Simulation summary

With DFT-HSE06, we obtain for Sc3SiS2 (Immm) (+0.5% biaxial strain in the (001) plane) an average DOS within approximately ±0.2 eV of the Fermi level of 0.234 states/eV per atom, an energy difference ΔE with respect to the unstrained lattice of 0.546 meV atom⁻¹ and a mean in-plane stress (negative in compression) of 0.987 GPa.

With DFT-PBEsol, we obtain for the (100) surface of UCuAs2 (P4/nmm) (7.8 Å film) an average DOS within approximately ±0.2 eV of the Fermi level of 1.680 states/eV per atom, a spin polarization near the Fermi level of 87.38 % and a maximum local spin moment of 1.859 μ_B.

Calculations on tetragonal LaTiPt$_{2}$Zn (I-4m2) (+0.75% biaxial strain in the (100) plane) with DFT-PBEsol yield an average DOS within approximately ±0.2 eV of the Fermi level of 1.050 states/eV per atom, an energy difference ΔE with respect to the unstrained lattice of 0.345 meV atom⁻¹ and a mean in-plane stress (negative in compression) of 0.467 GPa.

Calculations on a (0001)-oriented film of NbAu$_{4}$ (about 12 Å thick ({111} on the underlying cubic axes)) with PBEsol+SOC yield an average DOS within approximately ±0.2 eV of the Fermi level of 0.517 states/eV per atom.

With OFR2, we obtain for rhombohedral Y$_{2}$PtTe (R3m) an average DOS within approximately ±0.2 eV of the Fermi level of 0.324 states/eV per atom and an average Fermi velocity of 3.273 10⁵ m/s.

With DFT-HSE06, we obtain for the (11-20) rhombohedral InSnSb surface (R3m) (4.2 Å film) (remark: doubtful) an average DOS within approximately ±0.2 eV of the Fermi level of 0.355 states/eV per atom.

Calculations on cubic Hg$_{3}$SnS$_{4}$ (Pm-3m) (on the lattice of Pb3SnS4) with vdW-DF3-opt2 yield an average DOS within approximately ±0.2 eV of the Fermi level of 0.255 states/eV per atom.

Calculations on NbIrCo4 (F-43m) with r²SCAN+rVV10 yield an average DOS within approximately ±0.2 eV of the Fermi level of 0.895 states/eV per atom, a spin polarization near the Fermi level of -57.37 % and a maximum local spin moment of 1.936 μ_B.

With r²SCAN+rVV10, we obtain for Co2NiCuAl4 (Amm2) an average DOS within approximately ±0.2 eV of the Fermi level of 0.455 states/eV per atom.

Calculations on orthorhombic La$_{2}$Ni$_{2}$Al (Immm) with DFT-r2SCAN yield an average DOS within approximately ±0.2 eV of the Fermi level of 0.742 states/eV per atom.

With OFR2, we obtain for rhombohedral Pt$_{4}$Pd (R-3m) an average DOS within approximately ±0.2 eV of the Fermi level of 1.814 states/eV per atom.

Calculations on ScNiCr2O6 (R3) (-3.6% uniaxial strain along [11-20], other dimensions held) with DFT-r2SCAN yield an average DOS within approximately ±0.2 eV of the Fermi level of 0.414 states/eV per atom, a spin polarization near the Fermi level of 99.99 %, a maximum local spin moment of 2.604 μ_B, an energy difference ΔE with respect to the unstrained lattice of 15.37 meV atom⁻¹ and a uniaxial stress (tension positive) of -13.65 GPa.